Compound; Space group; System; Functional; Density of states within about 0.4 eV of the Fermi level [states/eV per atom]
Li₈Rh₄AlGa₃; P4̄3m; Hg(Ga) center, 1-in-6 replacement; DFT-PBEsol; 0.331
Sc₂PdPtZn; Cm; -; r²SCAN+SOC; 0.599